r2SCAN run on AsTe2 (P-3m1) finished: conventional cell volume = 83.99 Å³, number of atoms in the cell = 3, volume per atom = 28.00 Å³